Computed values

Task: estimate the r2SCAN+U result for CsRb2CeF6 in P21/c.
Answer: Cs 5p orbital occupancy per atom 5.9, band center ε_5p − E_VBM of occupied Cs states -9.16 eV, Rb 4p orbital occupancy per atom 6.0, band center ε_4p − E_VBM of occupied Rb states -11.66 eV, Ce 5d orbital occupancy per atom 1.0 and band center ε_5d − E_VBM of occupied Ce states -5.80 eV

Task: estimate the MACE-MPA-0 (machine-learned potential) result for the Fe-Pd-Cu compound FePdCu2 in P4mm (+1% [100] uniaxial strain).
Answer: softest optical mode frequency at q = 0 (negative if unstable) 107.2 cm^-1